Computed values

* AlCo2Si2 (P-3m1): LDA unit cell volume (5 atoms) 58.72 Å³, volume per atom 11.74 Å³
* Cu2Ti3 (P4/nmm): r²SCAN unit cell volume (10 atoms) 147.9 Å³
* AlB2-type ZrB2 (P6/mmm): r²SCAN unit cell volume (3 atoms) 30.84 Å³, volume per atom 10.28 Å³
* Rh4BaO8 (I4/m): GGA-PBE unit cell volume 310.4 Å³, number of atoms in the cell 26, volume per atom 11.94 Å³
* Br4I3Cl (Imm2): HSE06+D3(BJ) (remark: doubtful: it relaxed to a cell whose proportions differ from the given one's by over 8%) unit cell volume 543.6 Å³, number of formula units Z 2
* HgBa2Te3 (Pnma): r²SCAN unit cell volume (Z = 4) 919.2 Å³, volume per atom 38.30 Å³
* Sn5SiC4 (R3m): rev-vdW-DF2 unit cell volume (hexagonal axes, 30 atoms) 518.8 Å³, volume per atom 17.29 Å³
* SiGe (P63mc): GGA-PBE unit cell volume (8 atoms) 175.4 Å³